DFT results

We ran DFT (r2SCAN) on WMo2 (space group P-1) and found that its convex hull distance ΔE_hull is 5 meV per atom, its cohesive energy per atom is 6.41 eV per atom, its DOS at the Fermi level is 0.48 per eV per atom, its unrenormalized Sommerfeld coefficient γ0 is 3.39 mJ/(mol K²), its density is 13.22 g/cm³ and its formation energy per atom including spin-orbit coupling is 0.007 eV per atom. We ran DFT (r2SCAN) on orthorhombic Ag14AuTe (space group Amm2) and found that its convex hull distance ΔE_hull is 63 meV per atom, its cohesive energy per atom is 2.84 eV per atom, its DOS at the Fermi level is 0.28 per eV per atom, its unrenormalized Sommerfeld coefficient γ0 is 10.4 mJ/(mol K²), its density is 10.59 g/cm³ and its formation energy per atom including spin-orbit coupling is 0.029 eV per atom. We ran DFT (r2SCAN) on orthorhombic TaFeSi2 (space group Immm) and found that its convex hull distance ΔE_hull is 25 meV per atom, its cohesive energy per atom is 5.92 eV per atom, its DOS at the Fermi level is 0.36 per eV per atom, its unrenormalized Sommerfeld coefficient γ0 is 3.40 mJ/(mol K²), its density is 9.41 g/cm³ and its formation energy per atom including spin-orbit coupling is -0.429 eV per atom. We ran DFT (r2SCAN) on tetragonal Ti2RuIn (space group P4/mmm) and found that its convex hull distance ΔE_hull is 109 meV per atom, its cohesive energy per atom is 4.96 eV per atom, its DOS at the Fermi level is 0.85 per eV per atom, its unrenormalized Sommerfeld coefficient γ0 is 7.96 mJ/(mol K²) and its density is 7.65 g/cm³. We ran DFT (r2SCAN) on Mg2CoRh5B2 (space group P4/mbm) and found that its convex hull distance ΔE_hull is 0.0 meV per atom, its cohesive energy per atom is 5.29 eV per atom, its DOS at the Fermi level is 0.43 per eV per atom, its unrenormalized Sommerfeld coefficient γ0 is 10.1 mJ/(mol K²) and its density is 8.50 g/cm³. When cubic Cs4TlAg3F12 (space group Im-3m) is calculated with DFT (r2SCAN), the convex hull distance ΔE_hull is 5 meV per atom, the cohesive energy per atom is 3.40 eV per atom, the DOS at the Fermi level is 0.15 per eV per atom, the unrenormalized Sommerfeld coefficient γ0 is 7.2 mJ/(mol K²), the density is 5.88 g/cm³ and the formation energy per atom including spin-orbit coupling is -2.192 eV per atom. When NbWRhIr (space group I-4m2) is calculated with DFT (r2SCAN), the convex hull distance ΔE_hull is 85 meV per atom, the cohesive energy per atom is 7.11 eV per atom, the DOS at the Fermi level is 0.67 per eV per atom, the unrenormalized Sommerfeld coefficient γ0 is 6.28 mJ/(mol K²), the density is 15.61 g/cm³ and the formation energy per atom including spin-orbit coupling is -0.365 eV per atom. We ran DFT (r2SCAN) on tetragonal Ca2Pt4InSn3 (space group P-4m2) and found that its convex hull distance ΔE_hull is 53 meV per atom, its cohesive energy per atom is 4.70 eV per atom, its DOS at the Fermi level is 0.47 per eV per atom, its unrenormalized Sommerfeld coefficient γ0 is 11.0 mJ/(mol K²), its density is 9.94 g/cm³ and its formation energy per atom including spin-orbit coupling is -0.769 eV per atom. We ran DFT (r2SCAN) on orthorhombic ScPdZn (space group Cmcm) and found that its convex hull distance ΔE_hull is 0.0 meV per atom, its cohesive energy per atom is 3.94 eV per atom, its DOS at the Fermi level is 0.53 per eV per atom, its unrenormalized Sommerfeld coefficient γ0 is 3.78 mJ/(mol K²) and its density is 7.03 g/cm³. We ran DFT (r2SCAN) on orthorhombic Ag5ZnGa2 (space group Immm) and found that its convex hull distance ΔE_hull is 84 meV per atom, its cohesive energy per atom is 2.63 eV per atom, its DOS at the Fermi level is 0.28 per eV per atom, its unrenormalized Sommerfeld coefficient γ0 is 5.36 mJ/(mol K²) and its density is 8.99 g/cm³. We ran DFT (r2SCAN) on tetragonal RbNb4O6 (space group P4/mmm) and found that its convex hull distance ΔE_hull is 0.0 meV per atom, its cohesive energy per atom is 6.42 eV per atom, its DOS at the Fermi level is 0.27 per eV per atom, its unrenormalized Sommerfeld coefficient γ0 is 6.9 mJ/(mol K²) and its density is 6.38 g/cm³. We ran DFT (r2SCAN) on trigonal ordered Ba0.5Ca0.5AuGe (space group P-3m1) and found that its convex hull distance ΔE_hull is 49 meV per atom, its cohesive energy per atom is 3.85 eV per atom, its DOS at the Fermi level is 0.42 per eV per atom, its unrenormalized Sommerfeld coefficient γ0 is 2.94 mJ/(mol K²), its density is 8.19 g/cm³ and its formation energy per atom including spin-orbit coupling is -0.738 eV per atom. When orthorhombic CuIrO4 (space group Cmmm) is calculated with DFT (r2SCAN), the convex hull distance ΔE_hull is 21 meV per atom, the cohesive energy per atom is 4.47 eV per atom, the DOS at the Fermi level is 0.40 per eV per atom, the unrenormalized Sommerfeld coefficient γ0 is 5.70 mJ/(mol K²), the density is 8.66 g/cm³ and the formation energy per atom including spin-orbit coupling is -0.759 eV per atom. We ran DFT (r2SCAN) on tetragonal Nb2VAu2 (space group I4/mmm) and found that its convex hull distance ΔE_hull is 30 meV per atom, its cohesive energy per atom is 5.02 eV per atom, its DOS at the Fermi level is 0.77 per eV per atom, its unrenormalized Sommerfeld coefficient γ0 is 9.10 mJ/(mol K²), its density is 12.48 g/cm³ and its formation energy per atom including spin-orbit coupling is -0.164 eV per atom. When tetragonal Y2Ir3PdGe4 (space group P-4m2) is calculated with DFT (r2SCAN), the convex hull distance ΔE_hull is 28 meV per atom, the cohesive energy per atom is 5.74 eV per atom, the DOS at the Fermi level is 0.44 per eV per atom, the unrenormalized Sommerfeld coefficient γ0 is 10.3 mJ/(mol K²), the density is 10.69 g/cm³ and the formation energy per atom including spin-orbit coupling is -0.810 eV per atom. We ran DFT (r2SCAN) on orthorhombic Ni3SiP (space group Pmc21) and found that its convex hull distance ΔE_hull is 90 meV per atom, its cohesive energy per atom is 4.83 eV per atom, its DOS at the Fermi level is 0.39 per eV per atom, its unrenormalized Sommerfeld coefficient γ0 is 4.55 mJ/(mol K²) and its density is 6.23 g/cm³.